r2SCAN, quasi-harmonic to first order, at constant pressure, with the electrons' part, if any predicts that monoclinic Cu5Ni2Zr2 (C2/m) has a heat capacity at constant pressure at 300 K (r2SCAN) of 218.7 J/(mol K).
PBEsol+DMFT gives tetragonal Ni4Pd3Pt (I4/mmm) (-1.5% biaxial strain in the (001) plane) a coefficient of the T-linear term in the electronic heat capacity of 84.00 mJ/(mol K²).
r²SCAN gives tetragonal Zn4Au5Mn (P4/mmm) an E_hull of 11 meV per atom, an E_coh per atom of 2.87 eV atom⁻¹, a Fermi-level density of states of 0.28 per eV per atom, a γ_bare of 6.5 mJ/(mol K²), a volumetric mass density of 13.68 g/cm^3 and a formation energy per atom including spin-orbit coupling of -0.252 eV atom⁻¹.
PBEsol+DMFT predicts that orthorhombic Co2Ca2SiN (Immm) (-1.5% biaxial strain in the (010) plane) has a coefficient of the T-linear term in the electronic heat capacity of 11.034 mJ/(mol K²).
r2SCAN+rVV10 predicts that monoclinic SiBiP (Pc) has an E_hull of 38 meV per atom, an E_coh per atom of 3.71 eV atom⁻¹, a Fermi-level density of states of 0.14 per eV per atom, a γ_bare of 0.96 mJ/(mol K²), a volumetric mass density of 5.97 g/cm^3 and a formation energy per atom including spin-orbit coupling of -0.066 eV atom⁻¹.
r²SCAN predicts that orthorhombic Cu6La (Pnma) has an E_hull of 12 meV per atom, an E_coh per atom of 4.01 eV atom⁻¹, a Fermi-level density of states of 0.43 per eV per atom, a γ_bare of 7.07 mJ/(mol K²) and a volumetric mass density of 8.29 g/cm^3. Experiment gives Cu6La (phase not stated) a Sommerfeld coefficient of 7.7 mJ/(mol K²).
PET-MAD, harmonic, at constant volume, on a structure that the potential relaxed and DFT didn't predicts that tetragonal Sc2BiF3 (P4mm) has a harmonic vibrational heat capacity at T = 298 K using a machine-learning force field (MLFF) of 133.2 J/(mol K).
PET-MAD, harmonic, on a structure that the potential relaxed and DFT didn't predicts that monoclinic ZrCa3O5 (C2/m) has an edge ratio ν_high/ν_low of the lowest-lying vibrational band gap predicted by an ML potential (1 for a gapless spectrum) of 1, a MLIP zero-point energy E_ZPE of 59.2 meV per atom and a S_vib (298 K, MLIP) of 176.4 J/(mol K).
r2SCAN+U predicts that monoclinic V3NpCs2F12 (C2/m) has an E_hull of 47 meV per atom, a Fermi-level density of states of 0.41 per eV per atom, a γ_bare of 17.3 mJ/(mol K²), a volumetric mass density of 4.85 g/cm^3 and an electronic density of states N(EF) with SO coupling of 0.41 per eV per atom.
r2SCAN+rVV10 gives orthorhombic Ba4As (Fdd2) an E_hull of 60 meV per atom, an E_coh per atom of 3.02 eV atom⁻¹, a Fermi-level density of states of 0.15 per eV per atom, a γ_bare of 1.70 mJ/(mol K²) and a volumetric mass density of 3.75 g/cm^3.
r²SCAN gives cubic AlCu2Mg3 (Fd-3m) an E_hull of 0.0 meV per atom, an E_coh per atom of 2.94 eV atom⁻¹, a Fermi-level density of states of 0.24 per eV per atom, a γ_bare of 3.36 mJ/(mol K²) and a volumetric mass density of 3.80 g/cm^3.
r²SCAN predicts that rhombohedral AlZnAsSe (R3m) has a CV at 50 K of 26.4 J/(mol K), a CV at 100 K of 56.0 J/(mol K), a CV at 200 K of 82.4 J/(mol K), a CV at 298 K of 91.2 J/(mol K), a CV at 600 K of 97.6 J/(mol K) and a CV at 1000 K of 98.8 J/(mol K).
r2SCAN+rVV10 gives amorphous Ge13Sb8Te79 (remark: a learned potential made the glass) a lattice vibrational entropy at 300 K of 6.03 k_B per atom and a zero-point energy per atom of 17.7 meV per atom.
r²SCAN predicts that cubic Al2Cd3Si3O12 (Ia-3d) has a CV at 50 K of 40 J/(mol K), a CV at 100 K of 116 J/(mol K), a CV at 200 K of 252 J/(mol K), a CV at 298 K of 338 J/(mol K), a CV at 600 K of 444 J/(mol K) and a CV at 1000 K of 476 J/(mol K).
r2SCAN+rVV10 predicts that Mg3ZnTe4 (P-43m) has a CV at 50 K of 77.6 J/(mol K), a CV at 100 K of 133.6 J/(mol K), a CV at 200 K of 176.8 J/(mol K), a CV at 298 K of 188.0 J/(mol K), a CV at 600 K of 196.8 J/(mol K) and a CV at 1000 K of 198.4 J/(mol K).
PBEsol+DMFT predicts that VSb2 (I4/mcm) has a coefficient of the T-linear term in the electronic heat capacity of 10.821 mJ/(mol K²).